{"compound": "GdAu2Si2", "space_group": "No. 139", "method": "r2SCAN", "electronic density of states N(EF) with SO coupling [per eV per atom]": 0.24}
{"compound": "ScAu8Ga2", "space_group": "No. 2", "method": "r2SCAN", "electronic density of states N(EF) with SO coupling [per eV per atom]": 0.29}
{"compound": "Y3IrCu2Al3", "space_group": "P-62m", "method": "r2SCAN", "electronic density of states N(EF) with SO coupling [per eV per atom]": 0.88, "cohesive energy Ec including the spin-orbit interaction [eV per atom]": 4.76}
{"compound": "ZrTaAl2", "space_group": "No. 62", "method": "r2SCAN", "electronic density of states N(EF) with SO coupling [per eV per atom]": 0.42, "cohesive energy Ec including the spin-orbit interaction [eV per atom]": 5.44}
{"compound": "double perovskite Sr2MgReO6", "method": "r2SCAN", "electronic density of states N(EF) with SO coupling [per eV per atom]": 0.30}
{"compound": "Sc2BiAs", "space_group": "No. 194", "method": "r2SCAN", "electronic density of states N(EF) with SO coupling [per eV per atom]": 0.26}
{"compound": "AgAu6In", "space_group": "No. 38", "method": "r2SCAN", "electronic density of states N(EF) with SO coupling [per eV per atom]": 0.30}
{"compound": "MgPt2Al9", "space_group": "No. 141", "method": "r2SCAN", "electronic density of states N(EF) with SO coupling [per eV per atom]": 0.25, "cohesive energy Ec including the spin-orbit interaction [eV per atom]": 4.09}
{"compound": "Sc3Ta2WC6", "space_group": "C2/m", "method": "r2SCAN", "electronic density of states N(EF) with SO coupling [per eV per atom]": 0.19, "cohesive energy Ec including the spin-orbit interaction [eV per atom]": 7.41}
{"compound": "PuPd2GeSi", "space_group": "No. 107", "method": "r2SCAN", "electronic density of states N(EF) with SO coupling [per eV per atom]": 0.85}
{"compound": "ReGe2", "space_group": "C2/m", "method": "r2SCAN", "electronic density of states N(EF) with SO coupling [per eV per atom]": 0.31}
{"compound": "CaSn3", "space_group": "No. 221", "method": "r2SCAN", "electronic density of states N(EF) with SO coupling [per eV per atom]": 0.26}